Calculated properties

Task: estimate the r2SCAN meta-GGA result for VYGe₃ (P6₃/mmc, No. 194).
Answer: incompressibility 97 GPa

Task: estimate the r²SCAN with HSE06 band edges result for the point defect v_O in X2 phase Y₂SiO₅ (8f (0.09, 0.5, 0.14)) (remark: further charges may be stable).
Answer: ZPL (e⁻ capture at q = +1) 3.28 eV, relaxation energy E_rel (electron capture, initial charge +1) 1.36 eV, mean phonon energy Eph for capture of an electron by the +1 charge state 66 meV, S (Huang–Rhys, lower bound) for e⁻ capture at q = +1 20.6, classical electron capture barrier for charge state +1 0.68 eV and luminescence peak if a centre of charge +1 captures an electron radiatively 1.92 eV

Task: estimate the r2SCAN meta-GGA result for SnScF₅ (Immm, No. 71).
Answer: E_hull 91 meV per atom, crystal binding energy relative to isolated atoms 5.04 eV per atom, density ρ 3.55 g/cc and energy of formation including the spin-orbit interaction -3.366 eV per atom

Q: What does r2SCAN meta-GGA give for Cs2CdS2 (Ibam) (+0.8% biaxial strain in the (010) plane)?
A: The calculated electronic band gap is 2.78 eV.

Q: What does r2SCAN meta-GGA give for Y2NiRhAl (Imm2)?
A: The reflectance at 450 nm is 50 %, the reflectance at 550 nm is 48 %, the reflectance at 633 nm is 55 % and the reflectance at 650 nm is 57 %.

Task: estimate the r²SCAN+rVV10 result for Bi₂VLu (P2₁/m, No. 11).
Answer: net magnetic moment μ 0.00 μ_B/atom

Task: estimate the r²SCAN+U result for Mn₃O₅F (C2/m, No. 12).
Answer: magnetization 1.32 T and spin polarisation P(EF) 100 %

Task: estimate the HSE06 hybrid DFT result for Y₆Se₃S₂ (R3̄m, No. 166).
Answer: calculated electronic band gap 0.00 eV

Q: What does r2SCAN meta-GGA give for SrTeO4 (C2/c)?
A: The r2SCAN band gap before spin-orbit correction is 2.29 eV.

Q: What does HSE06 hybrid DFT give for the point defect v_O in ferroelectric orthorhombic HfO₂?
A: The (2−/1−) CTL above the VBM is 5.52 eV and the (2−/1−) CTL below the CBM is 0.57 eV.

Q: What does r2SCAN meta-GGA give for Zr3S (Cmcm)?
A: The electric field gradient Vzz at S is 1.98 ×10²¹ V/m², the asymmetry parameter of the electric field gradient at S is 0.36, the modulus of the sulfur nuclear quadrupole coupling e²Qq/h is 3.32 MHz and the S NQR frequency ν_NQR (highest line) is 1.70 MHz.

Q: What does r2SCAN meta-GGA give for aluminate sodalite Al₆Ca₄O₁₂S?
A: The largest linear electro-optic coefficient is 1.04 pm/V, the maximum electro-optic figure of merit n³r is 4.54 pm/V, the largest n³r divided by the dielectric constant along the field is 0.64 pm/V and the real part of the refractive index is 1.636.

Q: What does r²SCAN + SOC give for mobile holes (h⁺) in Ag₂La₂O₂TeSe (P4mm, No. 99)?
A: The thermoelectric power at room temperature and a carrier density of 1e+18 cm⁻³ is 429 μV/K, the thermoelectric power at room temperature and a carrier density of 1e+19 cm⁻³ is 240 μV/K, the thermoelectric power at room temperature and a carrier density of 1e+20 cm⁻³ is 102 μV/K and the thermoelectric power at room temperature and a carrier density of 1e+21 cm⁻³ is 46 μV/K.

Q: What does PBEsol, with HSE06's band energies give for LiTlCdSe3 (Cm)?
A: The relative contribution of acoustic phonons to the resistivity for conduction electrons, to the nearest 5 per cent is 0.00 %, the electron momentum relaxation time is 52 fs, the μn from full matrix elements, maximum over axes is 540 cm²/Vs, the absolute value of the Seebeck coefficient S at n = 10¹⁸ cm⁻³ (n-type, same model) is 250 μV/K, the electron density-of-states effective mass (HSE06) is 0.16 mₑ and the μ(m*_DOS/m0)^(3/2) for electrons is 34 cm²/Vs.

Q: What does r2SCAN meta-GGA give for GaZn₂Ca₅ (I4/mcm, No. 140)?
A: The per-atom electron population of the occupied Zn(3d) states is 10, the centroid of the occupied Zn 3d PDOS (EF = 0) is -7.34 eV, the per-atom electron population of the occupied Ga(4s) states is 1.7, the centroid of the occupied Ga 4s PDOS (EF = 0) is -5.66 eV, the per-atom electron population of the occupied Ga(4p) states is 3.8 and the centroid of the occupied Ga 4p PDOS (EF = 0) is -1.04 eV.

Q: What does r2SCAN meta-GGA give for IrK₂CsO₄ (I4/mmm, No. 139)?
A: The formation enthalpy is -1.33 eV per atom.